Simulation summary

Cu2TiTe3 (space group C2/m) | r2SCAN meta-GGA | single-crystal elastic constant C46 0.4 GPa
Mg4CdS5 (space group I-4m2), Cd vacancy, in the growth that favours it most | r²SCAN with HSE06 band edges | defect formation energy ΔH_D,q (q = +4, E_F = E_V) 1.05 eV | defect formation energy ΔH_D,q (q = +3, E_F = E_V) 1.06 eV | defect formation energy ΔH_D,q (q = +2, E_F = E_V) 1.12 eV | defect formation energy ΔH_D,q (q = +1, E_F = E_V) 2.38 eV | defect formation energy ΔH_D,q (q = 0, E_F = E_V) 3.11 eV | defect formation energy ΔH_D,q (q = -1, E_F = E_V) 3.93 eV
Ni4Pt4Cu (space group I4/mmm) | SevenNet-l3i5 (machine-learned potential) | bulk modulus B_0 197 GPa
ZnP3 (space group Pmmn), evaluated at temperature T = 300 K | r2SCAN meta-GGA | frequency at 50% cumulative lattice thermal conductivity 63 1/cm | frequency at 90% cumulative lattice thermal conductivity 150 1/cm
Cs4InBr6 (space group P4/mnc) | r²SCAN+rVV10 | V/N 40 Å^3/atom
KTlRuO4 (space group P-1) | r²SCAN+rVV10 | computed minimum vertical gap between the valence and conduction bands 1.09 eV | computed electronic band gap E_g with SOC included 1.02 eV
Ba4AgCuO6 (space group Cmcm) | r2SCAN meta-GGA | single-crystal elastic constant C44 40.4 GPa | single-crystal elastic constant C55 33.0 GPa | single-crystal elastic constant C66 34.9 GPa
Ba3ZnON2 (space group P4/mmm), C on O's site | r²SCAN with HSE06 band edges (remark: further charges may be stable) | E(0/-) - E_VBM 0.59 eV | E_CBM - E(0/-) 0.70 eV
YInTeSe (space group R3m) | r²SCAN+rVV10 | V/N 31 Å^3/atom
La4CoAg3 (space group P4/mmm) | r2SCAN meta-GGA | La 5d PDOS at E_F (states/eV/La atom) 1.09 | La 4f PDOS at E_F (states/eV/La atom) 0.12 | Co 3d PDOS at E_F (states/eV/Co atom) 0.37 | Ag 4d PDOS at E_F (states/eV/Ag atom) 0.079
cubic BN(110) with an Ir2P(110) overlayer | r²SCAN+rVV10 with HSE06 band edges (remark: this method failed a lab check: a barrier's change between two metals on one substrate) | n-type SBH 3.25 eV | p-type SBH 2.54 eV
LaAuInGa2 (space group Imm2) | r2SCAN meta-GGA | absolute value of eQV_zz/h at the indium nucleus 208 MHz | highest NQR transition frequency for In 32.5 MHz
CsK2MnH6 (space group I4/mmm) | r2SCAN meta-GGA | magnetization M 0.0 μ_B/atom
Ce2Co3Si5 (space group Ibam) | r2SCAN meta-GGA | V/N 15 Å^3/atom
alumina (space group P-31c) | r2SCAN meta-GGA | number of electrons in occupied 3p states per Al atom 0.7 | centroid of the occupied Al 3p PDOS (E_VBM = 0) -3.64 eV | number of electrons in occupied 2p states per O atom 5.2 | centroid of the occupied O 2p PDOS (E_VBM = 0) -2.48 eV
CuAu5Ga2 (space group Pbam) | r2SCAN meta-GGA | bare Drude plasma energy 5.96 eV | smallest eigenvalue of the unscreened plasma frequency tensor 4.80 eV | Q_LSP (−ε′/ε″) at 633 nm 0.80 | opaque-surface solar absorptance α_sol 26 % | fraction of daylight transmitted by a 10-nm-thick film 23 % | hyperbolic bandwidth 0.00 eV